Q: What does r2SCAN+rVV10 give for SnFeAg2Se4 [Pmn21]?
A: The volume per atom is 26 Å^3/atom.

Q: What does r2SCAN give for Y2Pt9Al [Cmmm]?
A: The volume per atom is 18 Å^3/atom.

Task: estimate the r2SCAN result for SnLa2O [P3121].
Answer: volume per atom 30 Å^3/atom

Task: estimate the r2SCAN result for ZnMg2O3 [P-3m1].
Answer: volume per atom 9 Å^3/atom

Task: estimate the r2SCAN result for NiRhSn2 [Pmc21].
Answer: volume per atom 18 Å^3/atom

Q: What does WC give for IrNbTaTi [F-43m] ((001)-plane biaxial strain: -0.5%)?
A: The volume per atom is 16 Å^3/atom.

Task: estimate the r2SCAN result for RuCuO3 [P21/c].
Answer: volume per atom 11 Å^3/atom

Task: estimate the r2SCAN result for Al9Cr2Ca [P6/mmm].
Answer: volume per atom 17 Å^3/atom

Task: estimate the r2SCAN+rVV10 result for NiPt4Fe5 [Pmmm].
Answer: volume per atom 13 Å^3/atom

Q: What does r2SCAN give for HgMg4O5 [C2/m]?
A: The volume per atom is 10 Å^3/atom.

Task: estimate the r2SCAN+rVV10 result for NbCuCO5 [P-1].
Answer: volume per atom 11 Å^3/atom

Q: What does r2SCAN give for ZnHgCd2SeTe3 [Pmm2]?
A: The volume per atom is 32 Å^3/atom.

Q: What does HSE06 give for PdBaSiGe2 [I4mm] ((100)-plane biaxial strain: +2%)?
A: The volume per atom is 21 Å^3/atom.

Q: What does r2SCAN+D3(BJ)-ATM give for Ga7InSe6S2 [P3m1] (-2% uniaxial deformation along [11-20])?
A: The volume per atom is 24 Å^3/atom.

Task: estimate the r2SCAN+rVV10 result for CeNaRb2At6 [Fm-3m].
Answer: volume per atom 50 Å^3/atom

Q: What does r2SCAN give for Nb2HfC3 [P-3m1]?
A: The volume per atom is 12 Å^3/atom.

Q: What does r2SCAN+rVV10 give for Mg2Sc2Se5 [C2/m]?
A: The volume per atom is 22 Å^3/atom.

Task: estimate the r2SCAN+U result for a random alloy of Zn0.625Mg0.375V2O4 [I41/a].
Answer: volume per atom 11 Å^3/atom

Task: estimate the SG4 result for CuIr3Sr2 [R-3m].
Answer: volume per atom 18 Å^3/atom

Task: estimate the r2SCAN result for Pt3AuPd2Cu6 [I4mm] (+3% biaxial strain in the (100) plane).
Answer: volume per atom 14 Å^3/atom

Q: What does PBEsol give for GaInLi2S3Se [P1]?
A: The volume per atom is 22 Å^3/atom.

Q: What does r2SCAN+D3(BJ) give for TiHf2Se6 [C2/m] (-0.5% uniaxial deformation along [010])?
A: The volume per atom is 24 Å^3/atom.

Q: What does r2SCAN give for Sr5Zn3 [P4/mmm]?
A: The volume per atom is 35 Å^3/atom.

Task: estimate the vdW-DF3-opt2 result for Zr2HfSiO8 [P-42m].
Answer: volume per atom 11 Å^3/atom